* Mg2Ti5N8 (C2/m): r²SCAN total magnetic moment 0.00 μB/formula unit
* SrGe₂O₅ (Pbam, #55): HSE06 net magnetisation 0.00 μB per formula unit
* CoCrB₃ (Cmcm, #63): r²SCAN net magnetic moment per f.u. 0.00 μ_B
* Cs2W2O7 (Cmce): r2SCAN+U+rVV10 total magnetic moment 0.00 μB/formula unit